Calculated properties

* ordered La3AsTe0.5S1.5 (C2/m): r2SCAN+rVV10 electrons per atom (filled shells, La 5d) 2.0, electrons per atom (filled shells, La 4f) 0.2, band centre from the Fermi level (filled shells, La 4f) -2.36 eV, electrons per atom (filled shells, As 4s) 1.5, band centre from the Fermi level (filled shells, As 4s) -10.56 eV, electrons per atom (filled shells, As 4p) 3.7
* Fr2Ga2As2O7 (Imm2): r2SCAN electrons per atom (filled shells, Ga 4s) 0.5, band centre from the valence band top (filled shells, Ga 4s) -6.20 eV, electrons per atom (filled shells, Ga 4p) 0.8, band centre from the valence band top (filled shells, Ga 4p) -3.86 eV, electrons per atom (filled shells, As 4s) 1.3, band centre from the valence band top (filled shells, As 4s) -6.85 eV
* intermetallic NiCu (P63/mmc): r2SCAN electrons per atom (filled shells, Ni 3d) 8.9, band centre from the Fermi level (filled shells, Ni 3d) -1.68 eV, electrons per atom (filled shells, Cu 3d) 9.8, band centre from the Fermi level (filled shells, Cu 3d) -2.92 eV
* Cu3Nb(PO4)4 (Pm): r2SCAN electrons per atom (filled shells, O 2p) 5.0, band centre from the Fermi level (filled shells, O 2p) -4.07 eV
* Cd2Sn2Sb3As (C2): r2SCAN+rVV10 electrons per atom (filled shells, Cd 4d) 10, band centre from the Fermi level (filled shells, Cd 4d) -8.86 eV, electrons per atom (filled shells, Sn 5s) 1.4, band centre from the Fermi level (filled shells, Sn 5s) -8.07 eV, electrons per atom (filled shells, Sn 5p) 2.3, electrons per atom (filled shells, Sb 5s) 1.7
* ordered Ba0.25Sr1.75CuCoO6 (Cm): r2SCAN+U electrons per atom (filled shells, O 2p) 5.0, band centre from the Fermi level (filled shells, O 2p) -2.26 eV
* Rb3AsO4 (Pnma): r2SCAN electrons per atom (filled shells, Rb 4p) 6.0, band centre from the valence band top (filled shells, Rb 4p) -9.17 eV, electrons per atom (filled shells, As 4s) 0.5, band centre from the valence band top (filled shells, As 4s) -6.98 eV, electrons per atom (filled shells, As 4p) 1.2, band centre from the valence band top (filled shells, As 4p) -3.56 eV
* Ac2HfP2N6 (R-3m): r2SCAN electrons per atom (filled shells, P 3p) 1.6, band centre from the valence band top (filled shells, P 3p) -5.79 eV, electrons per atom (filled shells, N 2p) 4.2, band centre from the valence band top (filled shells, N 2p) -3.22 eV
* Ba2ScMoO6 (barium scandium molybdenum oxide) (P42/mnm): r2SCAN+U electrons per atom (filled shells, O 2p) 5.0, band centre from the valence band top (filled shells, O 2p) -3.46 eV
* CaTiVO5 (calcium titanium vanadium oxide) (C2/c): r2SCAN+U electrons per atom (filled shells, Ti 3d) 1.9, band centre from the valence band top (filled shells, Ti 3d) -5.40 eV, electrons per atom (filled shells, V 3d) 3.0, band centre from the valence band top (filled shells, V 3d) -4.50 eV, electrons per atom (filled shells, O 2p) 5.0, band centre from the valence band top (filled shells, O 2p) -4.60 eV
* Y2Ni5Ge3 (yttrium nickel germanide) (Cmc21): r2SCAN electrons per atom (filled shells, Ge 4p) 3.2, band centre from the Fermi level (filled shells, Ge 4p) -3.63 eV
* C22H26O6S (Amm2): r2SCAN+rVV10 electrons per atom (filled shells, S 3p) 1.7, band centre from the valence band top (filled shells, S 3p) -6.79 eV
* NaAg(NO3)2 (C2/c): r2SCAN electrons per atom (filled shells, Ag 4d) 9.9, band centre from the valence band top (filled shells, Ag 4d) -1.14 eV, electrons per atom (filled shells, N 2p) 1.8, band centre from the valence band top (filled shells, N 2p) -8.46 eV, electrons per atom (filled shells, O 2p) 4.5, band centre from the valence band top (filled shells, O 2p) -3.91 eV
* intermetallic Sr2Pd4ZnGa3 (P-4m2): r2SCAN electrons per atom (filled shells, Pd 4d) 9.4, band centre from the Fermi level (filled shells, Pd 4d) -3.35 eV, electrons per atom (filled shells, Zn 3d) 10, band centre from the Fermi level (filled shells, Zn 3d) -7.39 eV, electrons per atom (filled shells, Ga 4s) 1.4, band centre from the Fermi level (filled shells, Ga 4s) -6.52 eV
* MgNiSi3 (magnesium nickel silicide) (Cmmm): r2SCAN electrons per atom (filled shells, Ni 3d) 8.9, band centre from the Fermi level (filled shells, Ni 3d) -3.13 eV, electrons per atom (filled shells, Si 3p) 3.1, band centre from the Fermi level (filled shells, Si 3p) -4.26 eV
* HfTiO4 (I41md): r2SCAN electrons per atom (filled shells, Hf 5d) 1.6, band centre from the valence band top (filled shells, Hf 5d) -3.59 eV, electrons per atom (filled shells, Ti 3d) 1.9, band centre from the valence band top (filled shells, Ti 3d) -3.42 eV, electrons per atom (filled shells, O 2p) 4.9, band centre from the valence band top (filled shells, O 2p) -2.56 eV